First-principles data

Ca5Si2N6 [C2/m], Li-on-Ca substitution (Li_Ca), 4h site at (0, 0.24, 0.5); r²SCAN with HSE06 band edges (remark: further charges may be stable); acceptor ionization energy (0/1-): 0.55 eV; trap depth Ec − Et (0/1-): 3.17 eV
lanthanum silver oxysulfide [P4/nmm], S-on-O antisite defect (S_O); HSE (remark: further charges may be stable; The perfect crystal gains by a distortion that a defect or a carrier set off in another calculation, so it is probably unstable at 0 K, and these numbers are for the undistorted form); trap level Et − Ev (2+/0): 0.40 eV; trap depth Ec − Et (2+/0): 1.98 eV
α-hexaboron monoxide, B vacancy (V_B), 18h site at (0.16, 0.84, 0.14); r²SCAN with HSE06 band edges; trap level Et − Ev (1+/0): 0.45 eV; donor ionization energy (1+/0): 2.36 eV; acceptor ionization energy (0/1-): 1.47 eV; trap depth Ec − Et (0/1-): 1.34 eV
AgMg2GaTe4 (silver magnesium gallium telluride) [I-42m], Li-on-Mg substitution (Li_Mg); r²SCAN+rVV10 with HSE06 band edges (remark: further charges may be stable); acceptor ionization energy (0/1-): 0.34 eV; trap depth Ec − Et (0/1-): 1.84 eV
Nb2Se9 (niobium selenide) [P-1], Sb-on-Se substitution (Sb_Se), Wyck. 2i, x/a = 0.08, y/b = 0.84, z/c = 0.17; DD-RSH-CAM; acceptor ionization energy (0/1-): 0.75 eV; trap depth Ec − Et (0/1-): 0.89 eV
melt-quenched amorphous InGaZnO (atomic ratio In:Ga:Zn:O = 14.3:14.3:14.3:57.1), P-on-Ga substitution (P_Ga), avg. over sites; HSE (remark: this method failed its lab check; a learned potential made the glass; only 3 of 6 sites gave a value; often metastable; the carrier often lies away from the defect); trap level Et − Ev (2+/0): 3.03 eV; trap depth Ec − Et (2+/0): -0.28 eV
rhombohedral germanium(II) telluride, Ga-on-Ge substitution (Ga_Ge); r²SCAN+rVV10 with HSE06 band edges; acceptor ionization energy (0/1-): 0.00 eV; trap depth Ec − Et (0/1-): 0.72 eV
LN-type zinc tin trioxide, Al-on-Zn substitution (Al_Zn); HSE; trap level Et − Ev (1+/0): 3.13 eV; donor ionization energy (1+/0): 0.01 eV
ordered MgBr0.5Cl1.5 [R-3m], O-on-Cl substitution (O_Cl); r²SCAN+rVV10 with HSE06 band edges; trap level Et − Ev (1+/0): 1.26 eV; donor ionization energy (1+/0): 5.26 eV; acceptor ionization energy (0/1-): 2.01 eV; trap depth Ec − Et (0/1-): 4.51 eV
Be2TeSe [I-42d], Se vacancy; HSE; trap level Et − Ev (2+/1+): 1.45 eV; trap depth Ec − Et (2+/1+): 1.51 eV; trap level Et − Ev (1+/0): 1.47 eV; donor ionization energy (1+/0): 1.48 eV; trap level Et − Ev (0/2-): 2.55 eV; trap depth Ec − Et (0/2-): 0.40 eV
chalcopyrite lithium aluminum ditelluride, Al vacancy (V_Al); r²SCAN+rVV10 with HSE06 band edges; trap level Et − Ev (2-/3-): 2.26 eV; trap depth Ec − Et (2-/3-): 0.82 eV
lanthanum zirconium oxide [C2/m], interstitial Zr (Zr_i); r²SCAN with HSE06 band edges (remark: further charges may be stable); trap level Et − Ev (1+/0): 4.77 eV; donor ionization energy (1+/0): 0.87 eV; acceptor ionization energy (0/1-): 5.25 eV; trap depth Ec − Et (0/1-): 0.39 eV; trap level Et − Ev (1-/3-): 5.63 eV; trap depth Ec − Et (1-/3-): 0.00 eV